First-principles data

DFT (r2SCAN) gives Sr6Pd5 in Immm a first-neighbor distance r(Sr–Pd) of 3.18 angstrom. DFT (r2SCAN) predicts that Ho2CuB4O10 in P2_1/c has a first-neighbor distance r(B–O) of 1.41 angstrom, a first-neighbor distance r(Cu–O) of 1.93 angstrom and a first-neighbor distance r(Ho–O) of 2.20 angstrom. DFT (r2SCAN) predicts that Sr2LaIn3 in Cmmm has a first-neighbor distance r(La–In) of 3.40 angstrom and a first-neighbor distance r(Sr–In) of 3.47 angstrom. r²SCAN+rVV10 predicts that MoTeSe in P63mc has a first-neighbor distance r(Mo–Se) of 2.54 angstrom and a first-neighbor distance r(Mo–Te) of 2.71 angstrom.